* a-O63.64Zr18.18Al18.18, Sc substituting for Al (ScAl), mean over sites: HSE06 (remark: this method missed its lab check; a learned potential made the glass; only 2 of 6 sites gave a value) vertical level above valence band (charge +1 to 0) 2.47 eV, vertical level below conduction band (charge +1 to 0) 2.74 eV